Calculated properties

1. MnRhBi3 [Cmmm, orthorhombic]: TM DOS near EF (about ±0.2 eV) 0.526 states/eV per atom, spin polarization around the Fermi energy 0.86 %, max. atomic spin moment ms 4.062 μ_B
2. Cu3Si [P63/mmc, hexagonal]: HSE12 DOS near EF (about ±0.2 eV) 0.241 states/eV per atom, total energy with respect to the I4/mmm structure -10.96 meV/atom
3. Hf5Au3 [P4/mmm, tetragonal]: DFT (r2SCAN) (remark: the magnetic order is undecided) largest atomic magnetic moment 0.39 μ_B, net magnetization 0.00 T, magnitude of the spin polarisation P at the Fermi energy 0.00 %, energy of the lowest non-ferromagnetic order relative to the ferromagnetic state 0.0 meV per magnetic atom
4. TiTcCoGe [F-43m, cubic]: DFT (r2SCAN) mean Bader charge on titanium atoms 1.35 e, mean Bader charge on technetium atoms -0.71 e, mean Bader charge on cobalt atoms -0.46 e, mean Bader charge on germanium atoms -0.18 e
5. monoclinic Cu2SiS3 [Cc, monoclinic]: DFT (r2SCAN) mean phonon frequency ⟨ω⟩ for Cu atoms 118 cm^-1, mean phonon frequency ⟨ω⟩ for Si atoms 364 cm^-1, mean phonon frequency ⟨ω⟩ for S atoms 286 cm^-1
6. Pb2AuCuS2F2 [P-4m2, tetragonal]: DFT (r2SCAN) ΔHf -1.09 eV per atom
7. Mg3Y2O6 [R3m]: r2SCAN+D3(BJ)-ATM mean electronic dielectric constant ε∞ 3.317, isotropically averaged refractive index n(λ → ∞) 1.821, birefringence Δn (ne − no) -0.044
8. ZnBe3O4 [I-42m, tetragonal]: DFT (r2SCAN) ΔHf -2.56 eV per atom